DFT results

Task: estimate the r2SCAN result for PbTi$_{3}$O$_{7}$ [P2$_{1}$/m].
Answer: rms displacement of O along one axis at 0 K 5.7 pm, rms displacement of O along one axis at 300 K 8.1 pm, rms displacement of Ti along one axis at 0 K 3.9 pm, rms displacement of Ti along one axis at 300 K 6.7 pm, rms displacement of Pb along one axis at 0 K 3.5 pm and rms displacement of Pb along one axis at 300 K 9.4 pm

Q: What does r2SCAN give for calciotantite (CaTa$_{4}$O$_{11}$) (temp. 300 K)?
A: The frequency below which phonons contribute 50% of κ$_{L}$ is 56 1/cm and the frequency below which phonons contribute 90% of κ$_{L}$ is 261 1/cm.

Q: What does r2SCAN give for Ti$_{5}$VFe$_{4}$ [P4/mmm]?
A: The ΔE$_{f}$ is -0.17 eV/atom.

Task: estimate the r²SCAN+rVV10 result for Cs$_{2}$RbLaCl$_{6}$ [C2/m].
Answer: average QTAIM charge of Cs 0.89 e, average QTAIM charge of Rb 0.86 e, average QTAIM charge of La 2.11 e and average QTAIM charge of Cl -0.79 e

Task: estimate the rVV10 result for C$_{14}$H$_{24}$N$_{2}$NiO$_{15}$P$_{4}$ [C2/c] (at 4 GPa).
Answer: largest local magnetic moment (spin contribution) 1.582 μB

Q: What does PET-OMat-S (machine-learned potential) give for ZnIn$_{4}$Sb$_{4}$S [R3m] (remark: without LO-TO splitting)?
A: The top zone-centre optical mode is 274 1/cm.

Q: What does PBEsol+U give for a neutral Pb interstitial in PbPoMnO6 [P312] (27-atom cell)?
A: The total spin magnetic moment of the cell is 7.067 μB and the largest local magnetic moment (spin contribution) is 2.965 μB.

Task: estimate the r2SCAN result for HfRh$_{3}$Ga$_{2}$ [P-3m1].
Answer: N_5d(E$_{F}$) of Hf in states/(eV·Hf atom) 0.51, N_4d(E$_{F}$) of Rh in states/(eV·Rh atom) 0.90, N_4s(E$_{F}$) of Ga in states/(eV·Ga atom) 0.020 and N_4p(E$_{F}$) of Ga in states/(eV·Ga atom) 0.40